{"formula": "ZnPd2In", "sg": "Fm-3m", "xc": "r2SCAN-L", "volume of the unit cell (16 atoms) [Å³]": 257.6}
{"formula": "B8 aluminum phosphide", "xc": "HSE06", "unit-cell volume (4 atoms) [Å³]": 63.56, "volume per atom [Å³]": 15.89}
{"formula": "Cd8TeSe4S3", "sg": "Cm", "xc": "Stillinger-Weber (force field)", "cell volume [Å³]": 873.8, "number of atoms in the cell": 32}
{"formula": "HfMoO5", "sg": "P4/nmm", "xc": "r2SCAN+rVV10", "volume of the conventional unit cell [Å³]": 230.0, "number of formula units Z": 2, "volume per atom [Å³]": 16.43}
{"formula": "3R-molybdenum disulfide", "sg": "R3m", "xc": "optB88-vdW", "cell volume V (hexagonal axes) [Å³]": 163.3, "number of formula units Z": 3}
{"formula": "Ti3Ag2NiGaAl2", "sg": "Amm2", "xc": "r2SCAN", "unit cell volume [Å³]": 279.8, "number of formula units Z": 2}
{"formula": "ReSSe", "sg": "P-3m1", "xc": "PBE+D3(BJ)", "unit cell volume [Å³]": 107.5, "number of formula units Z": 2, "volume per atom [Å³]": 17.92}
{"formula": "Ba3ScAlO6", "sg": "Cmcm", "xc": "rigid-ion Morse (force field)", "conventional cell volume (44 atoms) [Å³]": 692.0}
{"formula": "Sr2Zn4Ga3Sn", "sg": "P-4m2", "xc": "PBEsol", "unit cell volume [Å³]": 206.8, "number of atoms in the cell": 10}
{"formula": "Y2GaAu", "sg": "Amm2", "xc": "LDA", "cell volume (Z = 2) [Å³]": 178.1}
{"formula": "NiPd4Pt4", "sg": "I4/mmm", "xc": "r2SCAN", "volume of the conventional unit cell (18 atoms) [Å³]": 265.0}
{"formula": "CsScS2", "sg": "P63/mmc", "xc": "PET-OMAD-S (machine-learned potential)", "cell volume V (Z = 2) [Å³]": 197.9}
{"formula": "Al2Cu", "sg": "P4/mmm", "xc": "PBE", "unit cell volume (Z = 1) [Å³]": 49.05}
{"formula": "Tl2Cu2GeS4", "sg": "Pccm", "xc": "HSE06+D3", "cell volume (18 atoms) [Å³]": 366.7}
{"formula": "Rb4SnO4", "sg": "P-1", "xc": "r2SCAN", "cell volume V (18 atoms) [Å³]": 406.4}
{"formula": "indium antimonide", "sg": "Pa-3", "xc": "PBEsol", "unit-cell volume (Z = 8) [Å³]": 499.6}
{"formula": "B2 NiGa", "sg": "Pm-3m", "xc": "PBE", "unit cell volume [Å³]": 24.88, "number of formula units Z": 1, "volume per atom [Å³]": 12.44}
{"formula": "Sr3PdAl3Ge2", "sg": "P-62m", "xc": "MACE-MPA-0 (machine-learned potential)", "cell volume V [Å³]": 212.8, "number of formula units Z": 1, "volume per atom [Å³]": 23.65}
{"formula": "Hf6FeGa2", "sg": "P-62m", "xc": "PET-OMat-S (machine-learned potential)", "cell volume V (9 atoms) [Å³]": 173.6}
{"formula": "VRhCd2", "sg": "Fm-3m", "xc": "MACE-MPA-0 (machine-learned potential)", "volume of the conventional unit cell (16 atoms) [Å³]": 280.2, "volume per atom [Å³]": 17.51}
{"formula": "Ti4GeSi", "sg": "P4/mcc", "xc": "MACE-MPA-0 (machine-learned potential)", "unit cell volume [Å³]": 189.4, "number of formula units Z": 2}
{"formula": "Mg2CuCd", "sg": "Fm-3m", "xc": "LDA", "unit cell volume (16 atoms) [Å³]": 270.7, "volume per atom [Å³]": 16.92}
{"formula": "Au2CdGeS4", "sg": "Pmn2_1", "xc": "PET-OMat-S (machine-learned potential)", "cell volume V (16 atoms) [Å³]": 402.3}
{"formula": "Rh6PdPt2", "sg": "P4_2/mnm", "xc": "r2SCAN", "cell volume (Z = 2) [Å³]": 255.6, "volume per atom [Å³]": 14.20}
{"formula": "Mo2RhPt", "sg": "Pmmm", "xc": "r2SCAN", "unit cell volume [Å³]": 59.30, "number of formula units Z": 1}
{"formula": "GeSiO3", "sg": "P2/c", "xc": "r2SCAN", "unit cell volume [Å³]": 850.5, "number of atoms in the cell": 60}
{"formula": "Bi2CuCoO6", "sg": "P1", "xc": "r2SCAN+U+rVV10", "unit-cell volume (Z = 2) [Å³]": 251.4, "volume per atom [Å³]": 12.57}
{"formula": "LaPt5Al2", "sg": "I4/mmm", "xc": "SG4", "cell volume (16 atoms) [Å³]": 259.1}
{"formula": "GeTa8TeO25", "sg": "I-4", "xc": "HSE06", "unit-cell volume (70 atoms) [Å³]": 931.0}
{"formula": "P4TeS4", "sg": "P-1", "xc": "r2SCAN+D4", "cell volume V (18 atoms) [Å³]": 474.7}
{"formula": "IrPt3Rh4", "sg": "R-3m", "xc": "LDA", "conventional cell volume (hexagonal axes) [Å³]": 334.5, "number of formula units Z": 3}
{"formula": "Zn2SiO5", "sg": "Imm2", "xc": "r2SCAN", "unit cell volume (32 atoms) [Å³]": 434.2}